{"formula": "MnNi₃", "sg": "#166", "xc": "HSE06", "magnetic moment per formula unit [μB]": 5.86}
{"formula": "Ba₆Ni₂O₁₈SrW₃", "sg": "#164", "xc": "r2SCAN", "magnetic moment per formula unit [μB]": 0.00}
{"formula": "AlPt₂Sr₂", "sg": "#15", "xc": "r2SCAN", "magnetic moment per formula unit [μB]": 0.00}
{"formula": "KNbS2", "sg": "P63/mmc", "xc": "HSEsol", "magnetic moment per formula unit [μB]": 0.00}
{"formula": "Sr8V3Rh2", "sg": "P-4m2", "xc": "PBE", "magnetic moment per formula unit [μB]": 0.00}
{"formula": "ThPt2", "sg": "I4/mmm", "xc": "r2SCAN", "magnetic moment per formula unit [μB]": 0.00}
{"formula": "CsCl-type iron monoaluminide", "xc": "WC", "remark": "other calculations of this phase find no net moment", "magnetic moment per formula unit [μB]": 0.70}
{"formula": "Ga₃Mg₂Mn", "sg": "#63", "xc": "r2SCAN", "magnetic moment per formula unit [μB]": 0.00}
{"formula": "Cu2MnHfS4", "sg": "Fmm2", "xc": "PBEsol", "magnetic moment per formula unit [μB]": 0.00}
{"formula": "MgPt3B2", "sg": "P6222", "xc": "r2SCAN", "magnetic moment per formula unit [μB]": 0.00}
{"formula": "CoMo₄Nb₆Ru", "sg": "#139", "xc": "r2SCAN", "remark": "another spin order may be lower", "magnetic moment per formula unit [μB]": 1.72}
{"formula": "Co3NiCu6", "sg": "R-3m", "xc": "r2SCAN", "remark": "the magnetic order is undecided", "magnetic moment per formula unit [μB]": 6.16}
{"formula": "TiMnCo6", "sg": "P4/mmm", "xc": "PBEsol+SOC", "magnetic moment per formula unit [μB]": 0.22}
{"formula": "As₄InTh₅", "sg": "#63", "xc": "r2SCAN", "magnetic moment per formula unit [μB]": 0.00}
{"formula": "C₄HfNb₂Sc", "sg": "#10", "xc": "r2SCAN", "magnetic moment per formula unit [μB]": 0.00}
{"formula": "Fe4Co8Ga3Si", "sg": "R-3m", "xc": "r2SCAN", "magnetic moment per formula unit [μB]": 21.14}
{"formula": "GaNi₂Pt₅", "sg": "#55", "xc": "r2SCAN", "magnetic moment per formula unit [μB]": 0.00}
{"formula": "MnPd2Au3Ni6", "sg": "Pmm2", "xc": "r2SCAN", "remark": "another spin order may be lower", "magnetic moment per formula unit [μB]": 8.30}
{"formula": "S₂Se₆VZr₃", "sg": "#156", "xc": "rev-vdW-DF2", "remark": "another spin order may be lower", "magnetic moment per formula unit [μB]": 1.09}
{"formula": "La4Tc3O10(OH)4", "sg": "C2", "xc": "r2SCAN+rVV10", "magnetic moment per formula unit [μB]": 0.00}
{"formula": "potassium manganate (K₂MnO₄)", "sg": "#62", "xc": "r2SCAN+U", "remark": "the magnetic order is undecided", "magnetic moment per formula unit [μB]": 1.00}
{"formula": "Li2TiSiO5", "sg": "P4/nmm", "xc": "HSE06", "magnetic moment per formula unit [μB]": 0.00}
{"formula": "NbCo7", "sg": "Fm-3m", "xc": "OFR2", "magnetic moment per formula unit [μB]": 9.01}
{"formula": "CoCuIn", "sg": "#156", "xc": "PBE", "remark": "another spin order may be lower", "magnetic moment per formula unit [μB]": 1.43}